Calculated properties

TiMoGe in Pnma, No. 62 | r²SCAN | product of resistivity and electron mean free path along the least favourable axis 22.8 ×10⁻¹⁶ Ω m²
Zn2SiO4 phase IV, B-on-Si substitution | r2SCAN, against HSE06's band edges | donor depth below Ec 3.98 eV
Mg2SiO4 in Cmc21, No. 36 | r2SCAN + SOC | r2SCAN gap with SOC 5.75 eV [lab value: Mg2SiO4 (forsterite, Pnma): optical gap 7.5 eV (single crystal, onset of absorption, possibly excitonic, band gap may be higher, optical transmission)]
MoSnSb in Fddd, No. 70 | r²SCAN | N(EF) including spin-orbit coupling 0.73 per eV per atom
Mg2ZnO3 in P-3m1, Er on Zn's site, in the growth that favours it most | r2SCAN with HSE06 band edges | formation energy (EF = Eg/2) 0.26 eV
FeNi2Ge3 in Pnma, No. 62 | GGA-PBEsol | mean atomic volume 13 Å3/atom
MnSO3·3H2O in P212121, No. 19 | r2SCAN+U+rVV10 | stiffness matrix element C44 20.2 GPa | stiffness matrix element C55 24.2 GPa | stiffness matrix element C66 15.6 GPa
Ba2RuAlO6 in Fm-3m, No. 225, +4.5% shear strain between [110] and [001] | HSE (remark: not the ground state) | theoretical band gap 1.9 eV
kesterite-type Cu2ZnGeTe4, Zr-on-Zn substitution, 1 in 4 | GGA-PBEsol | theoretical HOMO-LUMO energy gap ΔEHL 0.000 eV
Ag2GeTe3 in Imm2, No. 44 | r2SCAN+rVV10 (remark: metallic, and in good metals electrons carry most of the heat) | Pugh's ductility index (B/G) 3.75 | longitudinal speed of sound 3.24 km/s | transverse elastic wave velocity vt 1.44 km/s | average acoustic velocity 1.62 km/s | characteristic Debye temperature Θ 154 K | theoretical minimum κL 0.35 W/mK
GaAl2P3 in P3m1, (01-13) surface | r²SCAN (remark: may be polar) | specific surface energy 1.1 J/m^2
Y2InN in P63/mmc, No. 194 | r²SCAN | intraband plasma frequency 4.02 eV | root-mean-square Fermi velocity 4.92 ×10⁵ m/s | figure of merit ρ0λ 15.7 ×10⁻¹⁶ Ω m² | smallest intraband plasma frequency 2.05 eV | ħω_p (max) 4.70 eV | resistivity–mean free path product along the best axis 11.7 ×10⁻¹⁶ Ω m²
Hf3PdSi3 in C2/m, No. 12 | GGA-PBEsol | ΔEf -0.9 eV atom⁻¹
Sc4MgB4ON2 in P-3m1, No. 164 | r²SCAN | ρ_calc 3.82 g cm⁻³ | energy above the lowest-energy combination of other phases 88 meV/atom | E_coh 6.17 eV atom⁻¹ | density of states at the Fermi level 0.19 per eV per atom
NaMnGeF5 in C2/c, No. 15 | r2SCAN+U | Neel temperature 6.1 K | magnetic transition temperature (MFA) 24 K | Weiss temperature -24 K
Zr3Ru4Al in R-3m, No. 166 | r²SCAN | average Bader volume of Zr 12.5 Å^3 | average Bader volume of Ru 21.2 Å^3 | average Bader volume of Al 8.3 Å^3